First-principles data

HfZrO4 (Pc), Sc on Hf's site next to Y on Hf's site, an ordered alloy by hybrid DFT (HSE06) -> transition level above valence band (0/-2) 1.01 eV, transition level below conduction band (0/-2) 4.57 eV
NbReSe8W2 (No. 44), neutral Re_W, 24-atom simulation cell by HSE06+D3(BJ) -> calculated widest gap near the Fermi level 0.735 eV, calculated gap between filled and empty levels 0.000 eV
Au2Cu3Pd (No. 65) by DFT (r2SCAN) -> volume 14.1 Å³/atom
Ag2Ni (No. 139) by HSEsol -> volume 14.5 Å³/atom
Y2GaSnGe (Pmmn) by DFT (r2SCAN) -> electrons per atom (filled shells, Ge 4p) 3.0, band centre from the Fermi level (filled shells, Ge 4p) -2.59 eV
Cr2GaV3 (No. 123) by DFT (r2SCAN) -> plasma frequency 2.55 eV, rms Fermi velocity 2.16 ×10⁵ m/s, resistivity times mean free path 18.2 ×10⁻¹⁶ Ω m², lowest plasma frequency 0.83 eV, highest plasma frequency 3.06 eV, resistivity times mean free path along best axis 12.6 ×10⁻¹⁶ Ω m²
VFeRu2 (Fm-3m) by DFT (r2SCAN) -> mean Bader charge (V) 1.18 e, mean Bader charge (Fe) 0.51 e, mean Bader charge (Ru) -0.85 e
Al7Ni2Y3 (No. 166) by DFT (r2SCAN) -> nearest neighbours (Ni–Al) 2.44 Å, nearest neighbours (Al–Al) 2.68 Å, nearest neighbours (Y–Ni) 3.14 Å, nearest neighbours (Y–Al) 3.19 Å
beta-lead(II) oxide (No. 57), free carriers (electrons) by HSE06+SOC -> highest power factor over relaxation time (300 K) 9.7 ×10¹⁰ W/(m K² s), highest power factor over relaxation time (600 K) 27 ×10¹⁰ W/(m K² s), highest power factor over relaxation time (900 K) 46 ×10¹⁰ W/(m K² s)
NiO10Ta2Te2 (No. 2) by r²SCAN+U -> electron effective mass 1.40 m_e
CuMg3Zn2 (No. 38), in the AgMg3Zn2 lattice by PET-OMat-S (machine-learned potential) (remark: without LO-TO splitting) -> highest zone-center phonon 277 cm-1
manganese selenate (MnSeO4) (No. 63), O(1s) photoemission peak by r²SCAN+U -> binding energy from the valence band top 530.19 eV
F-43m CdSe(100) on F-43m CdS(100), fit 2 by r²SCAN+rVV10 -> work of separation 1.98 J/m², shortest distance across 2.53 Å, interface dipole -0.16 eV
Au2PdZn6 (No. 12) by DFT (r2SCAN) -> volume 14.7 Å³/atom
ordered MgTe0.5Se0.5 (No. 156), absolute temperature 300 K by r²SCAN+rVV10 -> frequency below which heat is carried in 100 nm grains (50%) 58 cm-1, frequency below which heat is carried in 100 nm grains (90%) 101 cm-1
FeNiP2Y (No. 119) by DFT (r2SCAN) -> unscreened plasma energy of free electrons 4.16 eV, least unscreened plasma energy over polarisations 3.91 eV, lowest plasmon 18.58 eV, sunlight absorbed by an opaque piece 49 %, daylight through a 10 nm film 30 %, width of hyperbolic range 0.00 eV
Ge5SbTe7 (Cm) by r²SCAN+rVV10 -> band centre from the Fermi level (filled shells, Sb 5p) -3.58 eV, electrons per atom (filled shells, Te 5s) 1.8, band centre from the Fermi level (filled shells, Te 5s) -11.20 eV, electrons per atom (filled shells, Te 5p) 4.1, band centre from the Fermi level (filled shells, Te 5p) -2.80 eV
lanthanum pentaphosphide (LaP5) (No. 11), (011) face, outermost layer P, subsurface P, P and P, from the bulk band edges by hybrid DFT (HSE06) -> surface electron affinity 4.43 eV
BaPdSiSr (No. 160) by r²SCAN+rVV10 -> elastic constant (C11) 52.0 GPa, elastic constant (C12) 22.9 GPa, elastic constant (C13) 4.7 GPa, elastic constant (C33) 31.5 GPa, elastic constant (C44) 2.3 GPa, elastic constant (C14) 1.1 GPa
AuBLaPt3 (No. 191) by DFT (r2SCAN) -> permittivity at 633 nm (ε1) -2.7, permittivity at 633 nm (ε2) 18
PtSnO4 (P2/m) by DFT (r2SCAN) -> gap slope with pressure 74.7 meV/GPa, calculated gap slope with log volume -15.4 eV, hydrostatic bulk modulus 206 GPa
α-BeH2 (Ibam) by revPBE, Reuss's bound, as under hydrostatic pressure -> bulk modulus 17 GPa
B2C2Ca (No. 140), absolute temperature 600 K by DFT (r2SCAN) -> median free path (heat carriers) 9.5 nm, median speed (heat carriers) 6.8 km/s, median lifetime (heat carriers) 1.7 ps
CdGeLi2S4 (No. 31) by DFT (r2SCAN) -> elastic constant (C44) 15.3 GPa, elastic constant (C55) 16.4 GPa, elastic constant (C66) 15.4 GPa